Calculated properties

Calculations on MgHfAuIn (P4mm) with r2SCAN meta-GGA yield an imaginary part of the interband dielectric function at 3 eV of 20 and an imaginary part of the interband dielectric function at 5 eV of 5.1. Calculations on Sr6Ag3N (P21/c) with r2SCAN meta-GGA yield a g(EF) of 0.47 per eV per atom. With r2SCAN meta-GGA, we obtain for PbEuTeO6 (P312) an absolute local spin moment on Eu including SOC of 6.42 Bohr magnetons. Calculations on Hf4C3N (Pm-3m) with r2SCAN meta-GGA yield a temperature coefficient of resistivity at 300 K of 0.48 % per K, a specific electrical resistance at 77 K of 1.3 μΩ cm, a resistivity of a 8 nm nanowire along the most favorable of the three axes at 300 K of 27 μΩ cm, a current-weighted average electron MFP ⟨ℓ⟩ at 300 K of 12 nm, a Drude relaxation time at 300 K of 14 fs and an electronic contribution to the thermal conductivity at 300 K (Wiedemann–Franz law) of 52 W m-1 K-1. Calculations on Hf2ZrPb (Cmcm) with r2SCAN meta-GGA yield a formation energy of -0.21 eV atom⁻¹. With r2SCAN meta-GGA, we obtain for DyWB4 (Pbam) (temperature: 300 K) a median mean free path of heat-carrying phonons of 250 nm, a median vg of heat-carrying phonons of 3.9 km s⁻¹ and a κ-weighted median phonon relaxation time of 64 ps. Calculations on orthorhombic La2CoO4 (Cmce) with r2SCAN meta-GGA yield a density ρ of 6.90 g/cm³, a decomposition energy (negative if stable) of 28 meV/atom and a cohesive energy Ec of 6.37 eV atom⁻¹. Calculations on Gd2Si2O7 (010) (P21/c) (film thickness 16.5 Å) with rigid-ion Morse (force field) yield a specific surface energy of 1.05 J m-2. Calculations on HfPd6Au2 (C2/m) with r2SCAN meta-GGA yield an unscreened Drude plasma energy of 4.01 eV, a smallest eigenvalue of the unscreened plasma frequency tensor of 3.17 eV, a plasmonic quality factor −ε1/ε2 at 633 nm of 0.23, a solar absorptance of an opaque sample of 38 %, a VLT (10 nm film) of 23 % and a spectral extent of optical hyperbolicity of 0.00 eV. With HSE06 hybrid DFT, we obtain for MgAlIn2 (I-4m2) a bulk elastic modulus of 47 GPa. Calculations on Ni2ZnGa (Fm-3m) with r2SCAN meta-GGA yield an elastic stiffness C11 of 183 GPa, an elastic stiffness C12 of 171 GPa and an elastic stiffness C44 of 114 GPa. With r2SCAN meta-GGA, we obtain for Sr2Rh3PdAs4 (P-4m2) an average Bader volume per Sr atom of 17.5 Å³, an average Bader volume per Rh atom of 19.5 Å³, an average Bader volume per Pd atom of 19.2 Å³ and an average Bader volume per As atom of 19.5 Å³. With r2SCAN meta-GGA, we obtain for HfPtGa (F-43m) a cell volume per atom of 19.6 A^3/atom. Calculations on Rb2AgNbSe4 (Fddd) with r2SCAN+SOC yield an Eg (r2SCAN+SOC) of 2.05 eV. With HSE06+D3, we obtain for CTe2 (Pbcn) (external pressure of 1.5 GPa) a longest C–X distance (X = first-shell neighbor) of 1.895 angstrom and a volumetric strain of -20.43 %. Calculations on CaLa4Mo2O12 (C2/m) with r2SCAN+U yield a rigidity modulus of 52 GPa and an E-modulus of 138 GPa. With r2SCAN meta-GGA, we obtain for Al2Hf3N5 (P3m1) a density ρ of 9.79 g/cm³, a decomposition energy (negative if stable) of 21 meV/atom, a cohesive energy Ec of 6.80 eV atom⁻¹ and an electronic DOS g(EF) of 0.07 per eV per atom. With r2SCAN meta-GGA, we obtain for Sr2Cu4GeSi3 (P-4m2) a spectral extent of optical hyperbolicity of 0.00 eV and an avg. Im ε_inter for λ from 800 to 2500 nm of 23. With r2SCAN meta-GGA, we obtain for Co2Sn2Ge (P-3m1) a density ρ of 8.80 g/cm³, a decomposition energy (negative if stable) of 205 meV/atom, a cohesive energy Ec of 3.81 eV atom⁻¹ and an electronic DOS g(EF) of 0.46 per eV per atom. With r2SCAN+rVV10 shifted to the HSE06 gap, we obtain for C12H8MnN4S2 (C2/c) a direct absorption edge (α = 1 μm⁻¹) of 3.22 eV, a theoretical onset energy in excess of the band gap Eg of 0.16 eV, a direct absorption edge (α = 10 μm⁻¹) of 4.60 eV, a direct-transition absorption coefficient α(589 nm) of 0.00 per μm and an ideal PCE at 0.5 μm absorber thickness (direct transitions only) of 2.0 %. Calculations on Ca9Ga10Nb2Si6O42 (P1) with r2SCAN meta-GGA yield a number of 4s electrons per gallium atom in filled states of 0.5, a barycentre of the filled part of the Ga 4s band referenced to the valence band edge Ev of -5.53 eV, a number of 4p electrons per gallium atom in filled states of 0.8, a barycentre of the filled part of the Ga 4p band referenced to the valence band edge Ev of -3.40 eV, a number of 4d electrons per niobium atom in filled states of 2.5 and a barycentre of the filled part of the Nb 4d band referenced to the valence band edge Ev of -3.41 eV. With r2SCAN meta-GGA, we obtain for the (10-1) face of phase Egg (AlSiO3(OH)) (O-terminated, with H beneath) an outward relaxation of surface O atoms relative to the slab center of 0.05 angstrom. With MACE-MPA-0 (machine-learned potential), we obtain for Mg2SiGeO6 (C2/m) a formation energy of -2.41 eV atom⁻¹. Calculations on Li8SnO6 (R-3) (temperature: 300 K) with r2SCAN meta-GGA yield a lattice thermal conductivity (kL) of 5.4 W m-1 K-1, an isotopically pure lattice thermal conductivity of 5.5 W m-1 K-1, a polycrystalline lattice thermal conductivity (100 nm grain size) of 4.2 W m-1 K-1, a lattice component of thermal diffusivity of 1.6 mm²/s, a volumetric heat capacity at constant volume of 3.43 MJ/(m³ K) and a heat-capacity-weighted phonon–phonon linewidth in per cent of frequency of 4.2.